Simulation summary

Within TM, intermetallic HfRu₂In (space group Fm3̄m) is found to have a unit cell volume (16 atoms) of 262.3 Å³.
Within PBEsol, the magnesium platinum palladium germanide Mg₄PtPdGe₂ (space group P6̄m2) is found to have a unit cell volume (8 atoms) of 140.6 Å³ and a volume per atom of 17.58 Å³.
Ta3Nb3C4N2 (space group C2) was studied in PBE, where its unit cell volume (24 atoms) equals 288.5 Å³.
intermetallic Hf₂Zn₂Sn (space group Cmmm) was studied in r²SCAN, where its unit cell volume equals 183.4 Å³ and its number of atoms in the cell equals 10.
Within r²SCAN, SrGa₂HBr₅ (space group P2₁2₁2₁) is found to have a unit cell volume of 1126 Å³ and a number of atoms in the cell of 36.
Within PET-OMat-S (machine-learned potential), Ga₂Al₃P₂As₃ (space group Cm) is found to have a unit cell volume of 449.3 Å³ and a number of atoms in the cell of 20.
Within r2SCAN+rVV10, intermetallic ScAgGa (space group P6₃/mmc) is found to have a unit cell volume (Z = 2) of 109.0 Å³.
the lead cadmium sulfide PbCdS₂ (space group R3̄m) was studied in AM05, where its unit cell volume (hexagonal axes) equals 272.8 Å³ and its number of formula units Z equals 3.
Hf2Mo2C3 (space group R3m) was studied in PBE, where its unit cell volume (hexagonal axes, 21 atoms) equals 268.3 Å³.
Within r²SCAN, NbMoZn4 (space group F-43m) is found to have a unit cell volume of 340.1 Å³, a number of formula units Z of 4 and a volume per atom of 14.17 Å³.
Within mBEEF, the scandium indium selenide Sc₂InSe (space group R3m) is found to have a unit cell volume (hexagonal axes, 12 atoms) of 271.8 Å³ and a volume per atom of 22.65 Å³.
In₃Ga₂P₂As₃ (space group Cm) was studied in MACE-MPA-0 (machine-learned potential), where its unit cell volume (20 atoms) equals 518.9 Å³.
ZnSb₂S (space group R3m) was studied in PET-OMAD-S+D3(BJ) (machine-learned potential), where its unit cell volume (hexagonal axes, Z = 3) equals 299.6 Å³ and its volume per atom equals 24.96 Å³.
Within revPBE+D3(BJ)-ATM, ScSbO₄ (space group I4̄) is found to have a unit cell volume of 287.5 Å³ and a number of atoms in the cell of 12.
Within PBEsol, Na₂MgGeS₄ (space group I4̄2m) is found to have a unit cell volume (16 atoms) of 321.2 Å³ and a volume per atom of 20.07 Å³.
the zinc beryllium fluoride ZnBeF₄ (space group P3₁21) was studied in PBE, where its unit cell volume equals 267.8 Å³ and its number of atoms in the cell equals 18.